Computed values

| Compound | Space group | Functional | Remark | Result |
|---|---|---|---|---|
| Pb(N3)Cl | P21/m | DFT (r2SCAN) | - | energy above hull (E_hull) 293 meV per atom; cohesive energy of the solid 3.83 eV atom⁻¹; crystal density 5.51 g/cc; DFT+SOC formation energy -0.068 eV atom⁻¹ |
| orthorhombic Mo₂C(010)/orthorhombic SrSi₆N₈(010) junction | - | r²SCAN+rVV10 | this method failed a lab check: work of separation | W_sep 2.86 J/m2 |